Computed values

Task: estimate the r²SCAN+U+rVV10 result for Br6K2MgMn [P2_1/c, #14].
Answer: field gradient Vzz (K) -0.58 ×10²¹ V/m², field gradient's asymmetry (K) 0.65, quadrupole coupling size (K) 0.851 MHz, highest NQR line (K) 0.454 MHz, field gradient Vzz (Mg) 0.129 ×10²¹ V/m² and field gradient's asymmetry (Mg) 0.47